[r2SCAN] vanadium chromium gallium nitride (V5CrGa3N3) in C2/m: volume of the conventional unit cell (Z = 4) = 559.7 Å³